Simulation summary

With PET-MAD-S 1.6 (machine-learned potential), we obtain for Pb8S5SeTe2 (P2/m, monoclinic) (remark: without LO-TO splitting) a top optical phonon of 230 cm⁻¹. Calculations on Ca3P2S8 (P-3m1, trigonal) with r²SCAN (remark: has imaginary modes; without LO-TO splitting) yield a top optical phonon of 639 cm⁻¹. Calculations on TiTa2VC3 (R3m, rhombohedral) with GGA-PBEsol (remark: without LO-TO splitting) yield a top optical phonon of 719 cm⁻¹. With GGA-PBEsol, we obtain for BaLaCoSe4 (I4mm, tetragonal) (remark: without LO-TO splitting) a top optical phonon of 307 cm⁻¹. Calculations on YInO2S (P4mm, tetragonal) with GGA-PBEsol (remark: without LO-TO splitting) yield a top optical phonon of 546 cm⁻¹. Calculations on Ba4HfRu3O12 (R-3m, rhombohedral) with r²SCAN (remark: without LO-TO splitting) yield a top optical phonon of 810 cm⁻¹. Calculations on TaPt (P4/nmm, tetragonal) (-1.5% isotropic strain within the (100) plane) with r²SCAN (remark: without LO-TO splitting) yield a top optical phonon of 185 cm⁻¹. With PET-OMat-S (machine-learned potential), we obtain for CaNiGeSi2 (I4mm, tetragonal) (remark: without LO-TO splitting) a top optical phonon of 341 cm⁻¹. Calculations on Zn4SeTe3 (Pmm2) with Stillinger-Weber (force field) (remark: without LO-TO splitting) yield a top optical phonon of 308 cm⁻¹. Calculations on Y2RuCo3 (R-3m, rhombohedral) (in the Sc2RuCo3 lattice) with GGA-PBEsol (remark: without LO-TO splitting) yield a top optical phonon of 330 cm⁻¹. With HSE06, we obtain for Ni3In2Ge (P6/mmm, hexagonal) (under biaxial strain of -2.4% in the (11-20) plane, other dimensions fixed) (remark: without LO-TO splitting) a top optical phonon of 338 cm⁻¹. With HSE06, we obtain for CsRbTe2 (Pmc21, orthorhombic) (under biaxial strain of +2% in the (001) plane, other dimensions fixed) (remark: without LO-TO splitting) a top optical phonon of 176 cm⁻¹. With HSE06+D3(BJ), we obtain for C8H6Te2 (P21/c, monoclinic) (remark: without LO-TO splitting) a top optical phonon of 3242 cm⁻¹. With r2SCAN+U, we obtain for MgNiFe4O8 (C2/m) (remark: without LO-TO splitting) a top optical phonon of 702 cm⁻¹. With PET-OMat-S+D3(BJ) (machine-learned potential), we obtain for Hg4CdSeTe4 (R3m) (+1.2% shear strain between [11-20] and [0001]) (remark: without LO-TO splitting) a top optical phonon of 160 cm⁻¹. With SG4, we obtain for TlAgSe (P4/nmm, tetragonal) (remark: without LO-TO splitting) a top optical phonon of 146 cm⁻¹. With r2SCAN+rVV10, we obtain for Bi4GeS7 (P-3m1, trigonal) (remark: has imaginary modes; without LO-TO splitting) a top optical phonon of 274 cm⁻¹. Calculations on LaRhAs (I41md, tetragonal) with SevenNet-l3i5 (machine-learned potential) (remark: without LO-TO splitting) yield a top optical phonon of 206 cm⁻¹. With GGA-PBEsol, we obtain for BaHfAs2O8 (P-3m1, trigonal) (remark: without LO-TO splitting) a top optical phonon of 987 cm⁻¹. Calculations on C3H5F5NNb (Pna21, orthorhombic) with PET-MAD-S 1.6+D3(BJ) (machine-learned potential) (remark: without LO-TO splitting) yield a top optical phonon of 3156 cm⁻¹. Calculations on Ni4Cu5 (I4/mmm) with MEAM (force field) (remark: without LO-TO splitting) yield a top optical phonon of 268 cm⁻¹. Calculations on Cd3HgS2Se2 (R3m, rhombohedral) with Stillinger-Weber (force field) (remark: without LO-TO splitting) yield a top optical phonon of 357 cm⁻¹. With LDA, we obtain for LaMnAl6 (P4/mmm, tetragonal) (remark: without LO-TO splitting) a top optical phonon of 412 cm⁻¹. With r²SCAN, we obtain for Ba4Au2O (P21/m) (remark: has imaginary modes; without LO-TO splitting) a top optical phonon of 291 cm⁻¹. With r²SCAN, we obtain for In3BP4 (P-4m2, tetragonal) (remark: without LO-TO splitting) a top optical phonon of 597 cm⁻¹. Calculations on Sc2Se3 (R-3c) with LDA (remark: without LO-TO splitting) yield a top optical phonon of 302 cm⁻¹. Calculations on Ba2Zn2Ga2Cr7Sn2O22 (P-3m1, trigonal) with r2SCAN+U (remark: without LO-TO splitting) yield a top optical phonon of 754 cm⁻¹. Calculations on Rb2TeO2F4 (I4/m, tetragonal) (uniaxially strained by -1.6% along [001]) with r²SCAN (remark: without LO-TO splitting) yield a top optical phonon of 835 cm⁻¹. Calculations on CuScS2 (P2/m, monoclinic) with r²SCAN (remark: without LO-TO splitting) yield a top optical phonon of 353 cm⁻¹. Calculations on MnGaAlSe4 (I-4, tetragonal) with r2SCAN+rVV10 (remark: without LO-TO splitting) yield a top optical phonon of 364 cm⁻¹. With r2SCAN+rVV10, we obtain for rock-salt TlCl (Fm-3m) (remark: without LO-TO splitting) a top optical phonon of 85 cm⁻¹. In the lab, TlCl (Pm-3m) shows a zone-centre TO phonon of 63 cm⁻¹ (infrared reflectivity oscillator fit). With r²SCAN, we obtain for Pd2NbAl (P4/mmm, tetragonal) (remark: without LO-TO splitting) a top optical phonon of 310 cm⁻¹.